Computed values

Formula & Theory & Unit cell volume (3 atoms) [Å³] \\
\hline
hexagonal disilver oxide & PET-OMat-S (machine-learned potential) & 43.97 \\